DFT results

| Compound | Symmetry | Theory | Result |
|---|---|---|---|
| Mn3F10 | P-1, no. 2 | r2SCAN+U | volume of the conventional unit cell (Z = 1) 172.9 Å³ |
| CsHgNiF6 | Imma | PBE+U | volume of the unit cell 622.8 Å³; number of formula units Z 4; volume per atom 17.30 Å³ |
| K2Na4I5Cl | C2/m, no. 12 | GGA-PBEsol | unit-cell volume 820.9 Å³; number of atoms in the cell 24 |
| MgCsI3 | P6_3/mmc, no. 194 | GGA-PBE | unit-cell volume 437.0 Å³; number of atoms in the cell 10 |